Calculated properties

Task: estimate the r2SCAN meta-GGA result for CaAg2F5 (Pbcn).
Answer: electrons per atom (filled shells, Ag 4d) 9.6, band centre from the Fermi level (filled shells, Ag 4d) -2.00 eV, electrons per atom (filled shells, F 2p) 5.7 and band centre from the Fermi level (filled shells, F 2p) -3.47 eV

Q: What does r²SCAN+rVV10 give for C10H12ClN3O (P-1)?
A: The electrons per atom (filled shells, C 2p) is 2.7, the band centre from the valence band top (filled shells, C 2p) is -4.75 eV, the electrons per atom (filled shells, H 1s) is 0.6, the band centre from the valence band top (filled shells, H 1s) is -5.55 eV, the electrons per atom (filled shells, O 2p) is 4.7 and the band centre from the valence band top (filled shells, O 2p) is -2.79 eV.

Q: What does r2SCAN meta-GGA give for Y2Ti4Cu3N3 (C2/c)?
A: The electrons per atom (filled shells, Y 4d) is 2.1, the band centre from the Fermi level (filled shells, Y 4d) is -2.53 eV, the electrons per atom (filled shells, Ti 3d) is 2.7, the band centre from the Fermi level (filled shells, Ti 3d) is -2.39 eV, the electrons per atom (filled shells, Cu 3d) is 9.7 and the band centre from the Fermi level (filled shells, Cu 3d) is -3.12 eV.

Task: estimate the r2SCAN meta-GGA result for Ca2Pt4ZnSb3 (P-4m2).
Answer: electrons per atom (filled shells, Pt 5d) 9.2, band centre from the Fermi level (filled shells, Pt 5d) -3.67 eV, electrons per atom (filled shells, Zn 3d) 10, band centre from the Fermi level (filled shells, Zn 3d) -7.50 eV, electrons per atom (filled shells, Sb 5s) 1.7 and band centre from the Fermi level (filled shells, Sb 5s) -10.41 eV

Task: estimate the r²SCAN+rVV10 result for Li2AgBiBr6 (C2).
Answer: electrons per atom (filled shells, Ag 4d) 9.9, band centre from the valence band top (filled shells, Ag 4d) -2.05 eV, electrons per atom (filled shells, Bi 6s) 2.0, band centre from the valence band top (filled shells, Bi 6s) -9.73 eV, electrons per atom (filled shells, Bi 6p) 2.0 and electrons per atom (filled shells, Br 4p) 5.5

Task: estimate the r²SCAN+rVV10 result for YAlSe3 (Pm).
Answer: electrons per atom (filled shells, Y 4d) 1.8, electrons per atom (filled shells, Al 3p) 1.7, electrons per atom (filled shells, Se 4p) 4.6 and band centre from the valence band top (filled shells, Se 4p) -1.99 eV

Q: What does r2SCAN meta-GGA give for Y2FeCo3 (P6_3/mmc)?
A: The electrons per atom (filled shells, Y 4d) is 2.4, the band centre from the Fermi level (filled shells, Y 4d) is -2.25 eV, the electrons per atom (filled shells, Fe 3d) is 6.7, the band centre from the Fermi level (filled shells, Fe 3d) is -2.79 eV, the electrons per atom (filled shells, Co 3d) is 7.8 and the band centre from the Fermi level (filled shells, Co 3d) is -2.34 eV.

Q: What does r2SCAN meta-GGA give for CaGa2O4 (Ama2)?
A: The electrons per atom (filled shells, Ga 4s) is 0.5, the band centre from the valence band top (filled shells, Ga 4s) is -5.31 eV, the electrons per atom (filled shells, Ga 4p) is 0.8, the band centre from the valence band top (filled shells, Ga 4p) is -3.08 eV, the electrons per atom (filled shells, O 2p) is 5.1 and the band centre from the valence band top (filled shells, O 2p) is -2.01 eV.

Q: What does r2SCAN meta-GGA give for YNi2Si (P63/mmc)?
A: The electrons per atom (filled shells, Y 4d) is 2.1, the band centre from the Fermi level (filled shells, Y 4d) is -2.64 eV, the electrons per atom (filled shells, Ni 3d) is 8.9, the band centre from the Fermi level (filled shells, Ni 3d) is -2.21 eV, the electrons per atom (filled shells, Si 3p) is 3.3 and the band centre from the Fermi level (filled shells, Si 3p) is -3.72 eV.

Q: What does r²SCAN+U+rVV10 give for MnGe3I8 (R-3m)?
A: The electrons per atom (filled shells, Mn 3d) is 5.2, the band centre from the valence band top (filled shells, Mn 3d) is -4.08 eV, the electrons per atom (filled shells, Ge 4s) is 2.0, the band centre from the valence band top (filled shells, Ge 4s) is -6.45 eV, the electrons per atom (filled shells, Ge 4p) is 1.9 and the electrons per atom (filled shells, I 5p) is 5.2.